Simulation summary

According to HSE06, ThO(CN₂) (space group C2/m, No. 12) has a calculated minimum direct energy gap of 3.93 eV.
At the PBE0@PBE level, InAl₂P₃ (space group I4̄m2, No. 119) (cell parameters taken from InAl₂As₃) shows a calculated Eg (direct) of 2.762 eV.